1. monoclinic BiTeO3F (No. 4): r2SCAN, of the electrons alone, at long wavelengths n 2.124, birefringence Δn 0.075
2. orthorhombic K2SiO3 (No. 63): r2SCAN, of the electrons alone n 1.547, birefringence Δn 0.020; vs experimental value: K2SiO3 (phase not stated): refractive index 1.52 (at 589 nm, least principal value, 298 K)
3. Na2BeCl4 (Pc): r2SCAN, of the electrons alone, at long wavelengths n 1.554, birefringence Δn 0.016
4. 2H-NiBaO3: r2SCAN, of the electrons alone, at long wavelengths n 2.360, birefringence Δn 0.698
5. In3Sn4P3S4 (P1): r2SCAN, of the electrons alone, at long wavelengths n 3.376, birefringence Δn 0.106
6. beta-TaON (P21/c): r2SCAN, of the electrons alone, at long wavelengths n 2.811, birefringence Δn 0.281
7. monoclinic KNO (No. 15): r2SCAN, of the electrons alone, at long wavelengths n 1.584, birefringence Δn 0.257
8. cubic InLuF6 (No. 225): r2SCAN, of the electrons alone, at long wavelengths n 1.405, birefringence Δn 0.000
9. monoclinic WKRbO4 (No. 12): r2SCAN, of the electrons alone, at long wavelengths n 1.593, birefringence Δn 0.014
10. NaNbO3 (R3c): r2SCAN, of the electrons alone, at long wavelengths n 2.187, birefringence Δn 0.079
11. cubic AlK3F6: r2SCAN, of the electrons alone, at long wavelengths n 1.380, birefringence Δn 0.000; vs experimental value: AlK3F6 (I41/a): refractive index 1.377 (at 589 nm)
12. monoclinic AlNaSi3O8 (No. 7): r2SCAN, of the electrons alone, at long wavelengths n 1.520, birefringence Δn 0.008; vs experimental value: AlNaSi3O8 (albite, P-1): refractive index 1.529 (average refractive index), size of the birefringence 0.008 (single crystal, visible)